Calculated properties

[r²SCAN] Y2PdO4 in Pbca: heat capacity C_v at 50 K = 21.0 J/(mol K), heat capacity C_v at 100 K = 58.8 J/(mol K), heat capacity C_v at 200 K = 112.7 J/(mol K), heat capacity C_v at 298 K = 139.3 J/(mol K), heat capacity C_v at 600 K = 164.5 J/(mol K), heat capacity C_v at 1000 K = 170.8 J/(mol K)
[r²SCAN] Ca3Cr3N5 in P-1: heat capacity C_v at 50 K = 30 J/(mol K), heat capacity C_v at 100 K = 91 J/(mol K), heat capacity C_v at 200 K = 177 J/(mol K), heat capacity C_v at 298 K = 219 J/(mol K), heat capacity C_v at 600 K = 257 J/(mol K), heat capacity C_v at 1000 K = 268 J/(mol K)
[r²SCAN] NaBa3PaO6 in R-3c: heat capacity C_v at 50 K = 72 J/(mol K), heat capacity C_v at 100 K = 147 J/(mol K), heat capacity C_v at 200 K = 217 J/(mol K), heat capacity C_v at 298 K = 243 J/(mol K), heat capacity C_v at 600 K = 265 J/(mol K), heat capacity C_v at 1000 K = 271 J/(mol K)
[r²SCAN+rVV10] Zn2TeSe in I-42d: heat capacity C_v at 50 K = 36.8 J/(mol K), heat capacity C_v at 100 K = 70.0 J/(mol K), heat capacity C_v at 200 K = 90.4 J/(mol K), heat capacity C_v at 298 K = 95.2 J/(mol K), heat capacity C_v at 600 K = 98.8 J/(mol K), heat capacity C_v at 1000 K = 99.2 J/(mol K)
[r²SCAN+U] K2Co3V2O8(OH)2 in C2/m: heat capacity C_v at 50 K = 55 J/(mol K), heat capacity C_v at 100 K = 154 J/(mol K), heat capacity C_v at 200 K = 277 J/(mol K), heat capacity C_v at 298 K = 340 J/(mol K), heat capacity C_v at 600 K = 418 J/(mol K), heat capacity C_v at 1000 K = 445 J/(mol K)
[r²SCAN+rVV10] C4H6CuO6 in P21/c: heat capacity C_v at 50 K = 37 J/(mol K), heat capacity C_v at 100 K = 83 J/(mol K), heat capacity C_v at 200 K = 141 J/(mol K), heat capacity C_v at 298 K = 184 J/(mol K), heat capacity C_v at 600 K = 280 J/(mol K), heat capacity C_v at 1000 K = 343 J/(mol K)
[r²SCAN+U] FeScIn2O6 in R3: heat capacity C_v at 50 K = 23 J/(mol K), heat capacity C_v at 100 K = 74 J/(mol K), heat capacity C_v at 200 K = 155 J/(mol K), heat capacity C_v at 298 K = 195 J/(mol K), heat capacity C_v at 600 K = 233 J/(mol K), heat capacity C_v at 1000 K = 243 J/(mol K)
[r²SCAN] LaMgSn2 in I-42m: heat capacity C_v at 50 K = 47.2 J/(mol K), heat capacity C_v at 100 K = 78.8 J/(mol K), heat capacity C_v at 200 K = 93.6 J/(mol K), heat capacity C_v at 298 K = 96.8 J/(mol K), heat capacity C_v at 600 K = 99.2 J/(mol K), heat capacity C_v at 1000 K = 99.6 J/(mol K)
[r²SCAN] BeAs2 in C2/c: heat capacity C_v at 50 K = 13.2 J/(mol K), heat capacity C_v at 100 K = 31.5 J/(mol K), heat capacity C_v at 200 K = 51.9 J/(mol K), heat capacity C_v at 298 K = 61.5 J/(mol K), heat capacity C_v at 600 K = 70.8 J/(mol K), heat capacity C_v at 1000 K = 73.5 J/(mol K)
[r²SCAN+U] Ba3Sn2MoO9 in C2/m: heat capacity C_v at 50 K = 60 J/(mol K), heat capacity C_v at 100 K = 156 J/(mol K), heat capacity C_v at 200 K = 261 J/(mol K), heat capacity C_v at 298 K = 309 J/(mol K), heat capacity C_v at 600 K = 354 J/(mol K), heat capacity C_v at 1000 K = 366 J/(mol K)
[r²SCAN+U] Bi3FeO7 in P21: heat capacity C_v at 50 K = 52 J/(mol K), heat capacity C_v at 100 K = 112 J/(mol K), heat capacity C_v at 200 K = 191 J/(mol K), heat capacity C_v at 298 K = 228 J/(mol K), heat capacity C_v at 600 K = 261 J/(mol K), heat capacity C_v at 1000 K = 270 J/(mol K)
[r²SCAN+rVV10] Cs2ThBr5Cl in I4mm: heat capacity C_v at 50 K = 146.7 J/(mol K), heat capacity C_v at 100 K = 191.7 J/(mol K), heat capacity C_v at 200 K = 214.2 J/(mol K), heat capacity C_v at 298 K = 219.6 J/(mol K), heat capacity C_v at 600 K = 223.2 J/(mol K), heat capacity C_v at 1000 K = 224.1 J/(mol K)